With r2SCAN+rVV10, we obtain for Ag2TeSeS2 (Cc) a vibrational entropy S_vib at T = 50 K of 55.8 J/(mol K), a vibrational entropy S_vib at T = 100 K of 117.0 J/(mol K), a vibrational entropy S_vib at T = 200 K of 201.6 J/(mol K), a vibrational entropy S_vib at T = 298 K of 256.8 J/(mol K), a vibrational entropy S_vib at T = 600 K of 358.8 J/(mol K) and a vibrational entropy S_vib at T = 1000 K of 434.4 J/(mol K).
Calculations on GaHg2CuS4 (I-4, tetragonal) with r²SCAN yield a vibrational entropy S_vib at T = 50 K of 58.4 J/(mol K), a vibrational entropy S_vib at T = 100 K of 122.4 J/(mol K), a vibrational entropy S_vib at T = 200 K of 223.2 J/(mol K), a vibrational entropy S_vib at T = 298 K of 293.6 J/(mol K), a vibrational entropy S_vib at T = 600 K of 427.2 J/(mol K) and a vibrational entropy S_vib at T = 1000 K of 528.0 J/(mol K).
Calculations on MnBi2Te4 (R-3m, rhombohedral) with r2SCAN+rVV10 yield a vibrational entropy S_vib at T = 50 K of 69.3 J/(mol K), a vibrational entropy S_vib at T = 100 K of 159.6 J/(mol K), a vibrational entropy S_vib at T = 200 K of 271.6 J/(mol K), a vibrational entropy S_vib at T = 298 K of 338.8 J/(mol K), a vibrational entropy S_vib at T = 600 K of 459.9 J/(mol K) and a vibrational entropy S_vib at T = 1000 K of 548.8 J/(mol K).
With r2SCAN+rVV10, we obtain for Al2KBr7 (P21/c, monoclinic) a vibrational entropy S_vib at T = 50 K of 107 J/(mol K), a vibrational entropy S_vib at T = 100 K of 215 J/(mol K), a vibrational entropy S_vib at T = 200 K of 354 J/(mol K), a vibrational entropy S_vib at T = 298 K of 444 J/(mol K), a vibrational entropy S_vib at T = 600 K of 612 J/(mol K) and a vibrational entropy S_vib at T = 1000 K of 738 J/(mol K).
With r²SCAN, we obtain for Sn3AgZr5 (P63/mcm, hexagonal) a vibrational entropy S_vib at T = 50 K of 44.1 J/(mol K), a vibrational entropy S_vib at T = 100 K of 129.6 J/(mol K), a vibrational entropy S_vib at T = 200 K of 260.1 J/(mol K), a vibrational entropy S_vib at T = 298 K of 344.7 J/(mol K), a vibrational entropy S_vib at T = 600 K of 497.7 J/(mol K) and a vibrational entropy S_vib at T = 1000 K of 612.0 J/(mol K).
Calculations on Mn3OF5 (C2/m, monoclinic) with r2SCAN+U yield a vibrational entropy S_vib at T = 50 K of 13.5 J/(mol K), a vibrational entropy S_vib at T = 100 K of 54.9 J/(mol K), a vibrational entropy S_vib at T = 200 K of 144.9 J/(mol K), a vibrational entropy S_vib at T = 298 K of 216.0 J/(mol K), a vibrational entropy S_vib at T = 600 K of 360.0 J/(mol K) and a vibrational entropy S_vib at T = 1000 K of 471.6 J/(mol K).
Experiment gives SnO2 (P42/mnm) a standard entropy of 49 J/(mol K) (tetragonal, 298.15 K). With r²SCAN, we obtain for rutile SnO2 a vibrational entropy S_vib at T = 50 K of 2.4 J/(mol K), a vibrational entropy S_vib at T = 100 K of 11.4 J/(mol K), a vibrational entropy S_vib at T = 200 K of 33.3 J/(mol K), a vibrational entropy S_vib at T = 298 K of 52.8 J/(mol K), a vibrational entropy S_vib at T = 600 K of 96.9 J/(mol K) and a vibrational entropy S_vib at T = 1000 K of 132.9 J/(mol K).
With r2SCAN+rVV10, we obtain for Bi2K8Se (Immm, orthorhombic) a vibrational entropy S_vib at T = 50 K of 125 J/(mol K), a vibrational entropy S_vib at T = 100 K of 271 J/(mol K), a vibrational entropy S_vib at T = 200 K of 447 J/(mol K), a vibrational entropy S_vib at T = 298 K of 553 J/(mol K), a vibrational entropy S_vib at T = 600 K of 744 J/(mol K) and a vibrational entropy S_vib at T = 1000 K of 883 J/(mol K).
Calculations on SrBiO5N (Cm, monoclinic) with r²SCAN yield a vibrational entropy S_vib at T = 50 K of 27.2 J/(mol K), a vibrational entropy S_vib at T = 100 K of 72.8 J/(mol K), a vibrational entropy S_vib at T = 200 K of 144.8 J/(mol K), a vibrational entropy S_vib at T = 298 K of 198.4 J/(mol K), a vibrational entropy S_vib at T = 600 K of 311.2 J/(mol K) and a vibrational entropy S_vib at T = 1000 K of 404.8 J/(mol K).
Calculations on In2Zr (I41/amd, tetragonal) with r²SCAN yield a vibrational entropy S_vib at T = 50 K of 14.4 J/(mol K), a vibrational entropy S_vib at T = 100 K of 45.3 J/(mol K), a vibrational entropy S_vib at T = 200 K of 90.0 J/(mol K), a vibrational entropy S_vib at T = 298 K of 118.2 J/(mol K), a vibrational entropy S_vib at T = 600 K of 169.8 J/(mol K) and a vibrational entropy S_vib at T = 1000 K of 207.6 J/(mol K).
With r²SCAN, we obtain for Ba5Ir2O9 (P321) a vibrational entropy S_vib at T = 50 K of 53 J/(mol K), a vibrational entropy S_vib at T = 100 K of 146 J/(mol K), a vibrational entropy S_vib at T = 200 K of 307 J/(mol K), a vibrational entropy S_vib at T = 298 K of 432 J/(mol K), a vibrational entropy S_vib at T = 600 K of 686 J/(mol K) and a vibrational entropy S_vib at T = 1000 K of 885 J/(mol K).
Calculations on CoLaC2 (Cc, monoclinic) with r²SCAN yield a vibrational entropy S_vib at T = 50 K of 5.6 J/(mol K), a vibrational entropy S_vib at T = 100 K of 22.8 J/(mol K), a vibrational entropy S_vib at T = 200 K of 56.4 J/(mol K), a vibrational entropy S_vib at T = 298 K of 84.0 J/(mol K), a vibrational entropy S_vib at T = 600 K of 142.4 J/(mol K) and a vibrational entropy S_vib at T = 1000 K of 190.4 J/(mol K).
Calculations on Y2SrO4 (Pnma, orthorhombic) with r²SCAN yield a vibrational entropy S_vib at T = 50 K of 9.1 J/(mol K), a vibrational entropy S_vib at T = 100 K of 38.5 J/(mol K), a vibrational entropy S_vib at T = 200 K of 104.3 J/(mol K), a vibrational entropy S_vib at T = 298 K of 158.2 J/(mol K), a vibrational entropy S_vib at T = 600 K of 268.8 J/(mol K) and a vibrational entropy S_vib at T = 1000 K of 354.9 J/(mol K).
With r²SCAN, we obtain for InLiF4 (Pbcn, orthorhombic) a vibrational entropy S_vib at T = 50 K of 9.0 J/(mol K), a vibrational entropy S_vib at T = 100 K of 34.8 J/(mol K), a vibrational entropy S_vib at T = 200 K of 90.6 J/(mol K), a vibrational entropy S_vib at T = 298 K of 136.8 J/(mol K), a vibrational entropy S_vib at T = 600 K of 231.6 J/(mol K) and a vibrational entropy S_vib at T = 1000 K of 305.4 J/(mol K).
Calculations on AlGaMgTe4 (I-4, tetragonal) with r2SCAN+rVV10 yield a vibrational entropy S_vib at T = 50 K of 49.0 J/(mol K), a vibrational entropy S_vib at T = 100 K of 113.4 J/(mol K), a vibrational entropy S_vib at T = 200 K of 208.6 J/(mol K), a vibrational entropy S_vib at T = 298 K of 272.3 J/(mol K), a vibrational entropy S_vib at T = 600 K of 390.6 J/(mol K) and a vibrational entropy S_vib at T = 1000 K of 478.8 J/(mol K).
Calculations on Lu3Ga5O12 (Ia-3d) with r²SCAN yield a vibrational entropy S_vib at T = 50 K of 24 J/(mol K), a vibrational entropy S_vib at T = 100 K of 92 J/(mol K), a vibrational entropy S_vib at T = 200 K of 248 J/(mol K), a vibrational entropy S_vib at T = 298 K of 384 J/(mol K), a vibrational entropy S_vib at T = 600 K of 682 J/(mol K) and a vibrational entropy S_vib at T = 1000 K of 924 J/(mol K).